Computed values

When an YNi2 (110)/BeS (110) stack is calculated with r2SCAN+rVV10 with HSE06 band edges (remark: this method failed a lab check: a barrier's change between two metals on one substrate), the Ec − EF at the interface is 1.54 eV and the EF − Ev at the interface is 2.53 eV. When CaMg2/AlN (10-10) is calculated with r2SCAN with HSE06 band edges (remark: this method failed its lab check), the Ec − EF at the interface is 2.42 eV and the EF − Ev at the interface is 3.19 eV. When a HfB12 (111)/Mg3Sb2 (0001) stack is calculated with r2SCAN+rVV10 with HSE06 band edges (remark: this method failed a lab check: a barrier's change between two metals on one substrate), the Ec − EF at the interface is 0.46 eV. We ran r2SCAN with HSE06 band edges on MoNi3 on H-terminated diamond(111) (remark: this method failed its lab check) and found that its Ec − EF at the interface is 4.65 eV and its EF − Ev at the interface is 0.65 eV. We ran r2SCAN with HSE06 band edges on TiNi/SiGe (110) (remark: this method failed its lab check) and found that its Ec − EF at the interface is 0.58 eV and its EF − Ev at the interface is 0.46 eV. We ran r2SCAN with HSE06 band edges on PdSb2/SiGe (001) (remark: this method failed its lab check) and found that its Ec − EF at the interface is 0.79 eV and its EF − Ev at the interface is 0.24 eV. When Ni5Ga3/Si (110) is calculated with r2SCAN with HSE06 band edges (remark: this method failed its lab check), the Ec − EF at the interface is 0.55 eV and the EF − Ev at the interface is 0.57 eV. When I4/mmm In(101) on C2/m Al2O3(100) is calculated with r2SCAN+rVV10 with HSE06 band edges (remark: this method failed a lab check: a barrier's change between two metals on one substrate), the Ec − EF at the interface is 2.33 eV and the EF − Ev at the interface is 4.31 eV. We ran r2SCAN+rVV10 with HSE06 band edges on a PrH2 (111)/Ar (111) stack (remark: this method failed a lab check: a barrier's change between two metals on one substrate; 4f levels left out) and found that its Ec − EF at the interface is 2.23 eV and its EF − Ev at the interface is 8.18 eV. When a Co2B (101)/Ca3SnO (110) stack is calculated with r2SCAN+rVV10 with HSE06 band edges (remark: this method failed a lab check: a barrier's change between two metals on one substrate), the Ec − EF at the interface is 0.72 eV and the EF − Ev at the interface is -0.48 eV. When a Ti (0001)/BaMg2P2 (10-11) stack, coincidence cell 3 is calculated with r2SCAN+rVV10 with HSE06 band edges (remark: this method failed a lab check: a barrier's change between two metals on one substrate), the Ec − EF at the interface is 0.0635 eV and the EF − Ev at the interface is 1.69 eV. When a ScB12 (110)/Th3Sb4 (110) stack is calculated with r2SCAN+rVV10 with HSE06 band edges (remark: this method failed a lab check: a barrier's change between two metals on one substrate), the Ec − EF at the interface is -0.16 eV and the EF − Ev at the interface is 0.30 eV. When the Ir (100)/ML α-In2Se3 (tetrahedral In down) junction is calculated with r2SCAN+rVV10 with HSE06 band edges (remark: the sheet didn't stay whole; this method failed a lab check: a barrier's change between two contacts, against spectra), the Ec − EF at the interface is 0.11 eV and the EF − Ev at the interface is 1.427 eV. We ran r2SCAN+rVV10 with HSE06 band edges on an Au (100)/RbCl (100) stack (remark: this method failed a lab check: a barrier's change between two metals on one substrate) and found that its Ec − EF at the interface is 3.12 eV and its EF − Ev at the interface is 3.17 eV. When Ru2Si/Si (111), with Be segregation is calculated with r2SCAN with HSE06 band edges (remark: this method failed its lab check), the Ec − EF at the interface is 0.70 eV and the EF − Ev at the interface is 0.42 eV. We ran r2SCAN+rVV10 with HSE06 band edges on a Ta (110)/CdGeAs2 (110) stack (remark: this method failed a lab check: a barrier's change between two metals on one substrate) and found that its Ec − EF at the interface is -0.22 eV and its EF − Ev at the interface is 0.67 eV. We ran r2SCAN+rVV10 with HSE06 band edges on I4/mmm In(110) on Pbcn AlTaO4(010) (remark: this method failed a lab check: a barrier's change between two metals on one substrate) and found that its Ec − EF at the interface is 1.17 eV and its EF − Ev at the interface is 3.81 eV. We ran r2SCAN+rVV10 with HSE06 band edges on a SrTl (110)/SrTiO3 (110) stack (remark: this method failed a lab check: a barrier's change between two metals on one substrate) and found that its Ec − EF at the interface is 0.0830 eV and its EF − Ev at the interface is 3.25 eV. We ran r2SCAN+rVV10 with HSE06 band edges on Fm-3m TiC(100) on Pnma GeS(100) (remark: this method failed a lab check: a barrier's change between two metals on one substrate) and found that its Ec − EF at the interface is 1.15 eV and its EF − Ev at the interface is 0.541 eV. When P6/mmm YSi2(11-20) on Pnma TaVO5(010) is calculated with r2SCAN+rVV10 with HSE06 band edges (remark: this method failed a lab check: a barrier's change between two metals on one substrate), the Ec − EF at the interface is 0.00 eV and the EF − Ev at the interface is 3.50 eV. When Cr (110)/ZnTiO3 (0001) is calculated with r2SCAN+rVV10 with HSE06 band edges, the Ec − EF at the interface is 1.02 eV. When a Ti3SiC2 (0001)/ScNbO4 (010) stack is calculated with r2SCAN+rVV10 with HSE06 band edges (remark: this method failed a lab check: a barrier's change between two metals on one substrate), the Ec − EF at the interface is 0.62 eV and the EF − Ev at the interface is 4.51 eV. When a LaRh2 (110)/RbTmS2 (10-11) stack is calculated with r2SCAN+rVV10 with HSE06 band edges (remark: this method failed a lab check: a barrier's change between two metals on one substrate; 4f levels left out), the Ec − EF at the interface is 0.43 eV and the EF − Ev at the interface is 2.75 eV. When an Ag (111)/ZnCN2 (110) stack is calculated with r2SCAN+rVV10 with HSE06 band edges (remark: this method failed a lab check: a barrier's change between two metals on one substrate), the Ec − EF at the interface is 2.82 eV and the EF − Ev at the interface is 2.10 eV. We ran r2SCAN with HSE06 band edges on VSi2/Si (111), with Zn segregation (remark: this method failed its lab check) and found that its Ec − EF at the interface is 0.72 eV and its EF − Ev at the interface is 0.40 eV. When AuCu3/Ge (001) is calculated with r2SCAN with HSE06 band edges (remark: this method failed its lab check), the Ec − EF at the interface is 0.63 eV and the EF − Ev at the interface is 0.02 eV. We ran r2SCAN+rVV10 with HSE06 band edges on a Zn (0001)/GeS (100) stack (remark: this method failed a lab check: a barrier's change between two metals on one substrate) and found that its Ec − EF at the interface is 0.574 eV and its EF − Ev at the interface is 1.11 eV. When Ti2Ga/α-Ga2O3 (0001) is calculated with r2SCAN with HSE06 band edges (remark: this method failed its lab check), the Ec − EF at the interface is 0.07 eV and the EF − Ev at the interface is 4.55 eV. When Cmcm ScGe2(010) on P63/mmc GaSe(0001) is calculated with r2SCAN+rVV10 with HSE06 band edges (remark: this method failed a lab check: a barrier's change between two metals on one substrate), the Ec − EF at the interface is 0.23 eV and the EF − Ev at the interface is 1.57 eV. When an Ag2F (01-11)/Ba2ZnSb2 (110) stack is calculated with r2SCAN+rVV10 with HSE06 band edges (remark: this method failed a lab check: a barrier's change between two metals on one substrate), the Ec − EF at the interface is 0.476 eV and the EF − Ev at the interface is 0.140 eV. When a NbSe3 (10-1)/Ba2ZnBi2 (110) stack is calculated with r2SCAN+rVV10 with HSE06 band edges (remark: this method failed a lab check: a barrier's change between two metals on one substrate), the Ec − EF at the interface is 0.484 eV and the EF − Ev at the interface is -0.453 eV. When the Ru (0001)/ML PtTe2 junction is calculated with r2SCAN+rVV10 with HSE06 band edges (remark: this method failed a lab check: a barrier's change between two contacts, against spectra), the Ec − EF at the interface is 1.03 eV and the EF − Ev at the interface is -0.375 eV.